DFT results

Task: estimate the r2SCAN result for Te4 Zr1 (space group P4/mcc, #124).
Answer: plasma frequency along the a axis 1.8 eV and ħω_p,c 1.4 eV

Q: What does PBEsol with spin–orbit coupling give for Au4Al3 (space group I4/mmm)?
A: The ħΩ_p is 4.5 eV, the rms Fermi velocity √⟨v_F²⟩ is 0.95 ×10⁶ m/s, the electron–phonon coupling-weighted log-average phonon energy ħω_log is 7.0 meV, the Allen–Dynes root-mean-square phonon frequency ω<sub>2</sub> is 14 meV, the λ⟨ω²⟩ is 65 meV² and the phonon energy at which the cumulative electron-phonon coupling λ(ω) reaches half its total is 5.5 meV.

Task: estimate the PBEsol with spin–orbit coupling result for eta-AuSn4 (space group Ccce).
Answer: ħΩ_p 5.2 eV, rms Fermi velocity √⟨v_F²⟩ 0.76 ×10⁶ m/s, electron–phonon coupling-weighted log-average phonon energy ħω_log 7.1 meV, Allen–Dynes root-mean-square phonon frequency ω<sub>2</sub> 9.4 meV, λ⟨ω²⟩ 62 meV² and phonon energy at which the cumulative electron-phonon coupling λ(ω) reaches half its total 6.9 meV

Q: What does PBEsol with spin–orbit coupling give for Pt7Sb (space group Fm-3m)?
A: The ħΩ_p is 3.2 eV, the rms Fermi velocity √⟨v_F²⟩ is 0.23 ×10⁶ m/s, the N(E<sub>F</sub>) for both spins is 1.13 per eV per atom, the λ is 0.46, the transport electron-phonon coupling constant is 0.48 and the phonon energy ħω where cumulative λ<sub>tr</sub>(ω) reaches λ<sub>tr</sub>/2 is 9.9 meV.

Q: What does r2SCAN give for Cu4 Si1 (space group I4/m, #87)?
A: The ħΩ_p is 7.5 eV, the rms Fermi velocity √⟨v_F²⟩ is 0.98 ×10⁶ m/s, the N(E<sub>F</sub>) for both spins is 0.26 per eV per atom, the λ is 0.27, the transport electron-phonon coupling constant is 0.29 and the phonon energy ħω where cumulative λ<sub>tr</sub>(ω) reaches λ<sub>tr</sub>/2 is 18 meV.

Q: What does r2SCAN give for In2 Ni1 (space group Fm-3m, #225)?
A: The ħΩ_p is 7.8 eV, the rms Fermi velocity √⟨v_F²⟩ is 1.02 ×10⁶ m/s, the N(E<sub>F</sub>) for both spins is 0.43 per eV per atom, the λ is 0.27, the transport electron-phonon coupling constant is 0.25 and the phonon energy ħω where cumulative λ<sub>tr</sub>(ω) reaches λ<sub>tr</sub>/2 is 14 meV.

Q: What does r2SCAN give for Al1 Cr3 Nb2 (space group R-3m, #166)?
A: The ħΩ_p is 4.3 eV, the rms Fermi velocity √⟨v_F²⟩ is 0.42 ×10⁶ m/s, the N(E<sub>F</sub>) for both spins is 0.54 per eV per atom, the λ is 0.31, the transport electron-phonon coupling constant is 0.31 and the phonon energy ħω where cumulative λ<sub>tr</sub>(ω) reaches λ<sub>tr</sub>/2 is 24 meV.

Task: estimate the r2SCAN result for Cu3SbSe4 (space group I-42m).
Answer: ħΩ_p 1.8 eV, rms Fermi velocity √⟨v_F²⟩ 0.34 ×10⁶ m/s, electron–phonon coupling-weighted log-average phonon energy ħω_log 11 meV, Allen–Dynes root-mean-square phonon frequency ω<sub>2</sub> 14 meV, λ⟨ω²⟩ 42 meV² and phonon energy at which the cumulative electron-phonon coupling λ(ω) reaches half its total 9.4 meV

Task: estimate the PBEsol with spin–orbit coupling result for ScZrSnC (space group P63mc).
Answer: plasma frequency along the a axis 4.4 eV and ħω_p,c 1.0 eV

Task: estimate the r2SCAN result for La1 Rh1 Si3 (space group I4mm, #107).
Answer: plasma frequency along the a axis 4.4 eV and ħω_p,c 4.0 eV

Task: estimate the PBEsol with spin–orbit coupling result for Al1 Ir2 Nb1 (space group P4/mmm, #123).
Answer: ħΩ_p 6.4 eV, rms Fermi velocity √⟨v_F²⟩ 0.70 ×10⁶ m/s, N(E<sub>F</sub>) for both spins 0.45 per eV per atom, λ 0.46, transport electron-phonon coupling constant 0.44 and phonon energy ħω where cumulative λ<sub>tr</sub>(ω) reaches λ<sub>tr</sub>/2 16 meV

Task: estimate the r2SCAN result for ordered Hf<sub>0.5</sub>Ti<sub>0.5</sub>N (space group I4<sub>1</sub>/amd, #141).
Answer: ħΩ_p 7.3 eV, rms Fermi velocity √⟨v_F²⟩ 0.76 ×10⁶ m/s, electron–phonon coupling-weighted log-average phonon energy ħω_log 24 meV, Allen–Dynes root-mean-square phonon frequency ω<sub>2</sub> 34 meV, λ⟨ω²⟩ 1100 meV² and phonon energy at which the cumulative electron-phonon coupling λ(ω) reaches half its total 22 meV

Q: What does r2SCAN give for Sn2 Zr1 (space group Fddd, #70)?
A: The ħΩ_p is 4.7 eV, the rms Fermi velocity √⟨v_F²⟩ is 0.77 ×10⁶ m/s, the N(E<sub>F</sub>) for both spins is 0.32 per eV per atom, the λ is 0.29, the transport electron-phonon coupling constant is 0.30 and the phonon energy ħω where cumulative λ<sub>tr</sub>(ω) reaches λ<sub>tr</sub>/2 is 15 meV.

Q: What does PBEsol with spin–orbit coupling give for Ba1 In2 Pt1 (space group Cmcm, #63)?
A: The plasma frequency along the a axis is 3.6 eV, the ħω_p,b is 3.6 eV and the ħω_p,c is 3.7 eV.

Task: estimate the PBEsol with spin–orbit coupling result for LaOsSi3 (space group I4mm).
Answer: plasma frequency along the a axis 3.5 eV and ħω_p,c 4.6 eV